Simulation summary

According to GGA-PBE, YFe2B2 [Fddd] has a cell volume V (Z = 8) of 490.0 Å³. At the r²SCAN level, Zr3Ge2Sn [P3m1, #156] shows a cell volume V of 283.4 Å³ and a number of atoms in the cell of 12. According to r²SCAN, Li3FeN2 [Ibam, #72] has a cell volume V (24 atoms) of 220.1 Å³. According to r²SCAN, AlTiTaO6 [Pnc2, #30] has a cell volume V (36 atoms) of 365.0 Å³. At the r²SCAN level, Nb2CrSi6 [C222, #21] shows a cell volume V (Z = 2) of 248.0 Å³ and a volume per atom of 13.78 Å³. According to r²SCAN+U, Tl3Cu2CrF9 [C2/m, #12] has a cell volume V (Z = 2) of 437.7 Å³ and a volume per atom of 14.59 Å³. According to rSCAN, Li2PbNAs [P4/mmm, #123] has a cell volume V of 79.98 Å³ and a number of formula units Z of 1. According to rSCAN, zinc-blende AlSb has a cell volume V (Z = 4) of 236.3 Å³.